Calculated properties

B2AsP in P-4m2
functional: r2SCAN meta-GGA
unit cell volume: 101.2 Å³
number of formula units Z: 2

Zr2Zn15Al2 in R-3m
functional: r2SCAN meta-GGA
volume of the conventional unit cell (hexagonal axes, Z = 3): 849.3 Å³

LuScO3 in P6_3cm
functional: r2SCAN meta-GGA
cell volume V (30 atoms): 387.3 Å³

TlI2 in P-3m1
functional: r2SCAN+rVV10
cell volume V (3 atoms): 115.9 Å³

Ag2PdF4 in I4/mmm
functional: r2SCAN meta-GGA
unit cell volume (14 atoms): 209.9 Å³

Hf3Te2 in I4/mmm
functional: rVV10
unit cell volume: 255.9 Å³
number of formula units Z: 2

In4GaSb3As2 in R3m
functional: r2SCAN meta-GGA
volume of the unit cell (hexagonal axes): 936.7 Å³
number of atoms in the cell: 30
volume per atom: 31.22 Å³

BaAgPb2F8 in P-1
functional: r2SCAN meta-GGA
unit cell volume: 208.4 Å³
number of atoms in the cell: 12

LiF in Fm-3m
functional: GGA-PBE
unit cell volume (Z = 4): 66.89 Å³

MoPt2Au2 in P-3m1
functional: GGA-PBEsol
unit cell volume: 79.25 Å³
number of formula units Z: 1
volume per atom: 15.85 Å³

WZrGe2 in P-6m2
functional: PET-OMAD-S (machine-learned potential)
remark: doubtful: it relaxed to a cell whose proportions differ from the given one's by over 8%
unit cell volume: 69.73 Å³
number of atoms in the cell: 4

Cd2SiGeO6 in R3
functional: DFT-LDA
cell volume (hexagonal axes): 318.4 Å³
number of formula units Z: 3
volume per atom: 10.61 Å³

SnMoSe5 in P1
functional: r2SCAN+rVV10
cell volume V: 1455 Å³
number of formula units Z: 8

Ba3Sc2O6 in I4/mmm
functional: SevenNet-l3i5 (machine-learned potential)
conventional cell volume: 381.0 Å³
number of formula units Z: 2

NbNi2 in Immm
functional: MS1
conventional cell volume: 76.25 Å³
number of formula units Z: 2
volume per atom: 12.71 Å³

YScCu4 in F-43m
functional: r2SCAN meta-GGA
conventional cell volume (24 atoms): 379.7 Å³

BaCaH4Ge2O8 in I-4
functional: r2SCAN meta-GGA
volume of the unit cell: 368.1 Å³
number of formula units Z: 2

InBN2 in P-4m2
functional: DFT-LDA
unit cell volume (Z = 1): 38.47 Å³
volume per atom: 9.616 Å³

CsMnFeCl6 in P312
functional: GGA-PBEsol
remark: not the ground state
unit-cell volume: 265.9 Å³
number of atoms in the cell: 9

MoReS3Se in Pm
functional: r2SCAN+D3(BJ)
volume of the unit cell: 109.9 Å³
number of formula units Z: 1

Ta5W in C2/m
functional: EAM (force field)
unit cell volume (12 atoms): 210.9 Å³

V2CrO3F3 in P21
functional: PBE+U
unit cell volume: 206.6 Å³
number of formula units Z: 2
volume per atom: 11.48 Å³

A15 Ta3Sn
functional: r2SCAN meta-GGA
conventional cell volume (8 atoms): 148.4 Å³

Zr6N in R-3
functional: r2SCAN meta-GGA
cell volume V (hexagonal axes, Z = 3): 433.0 Å³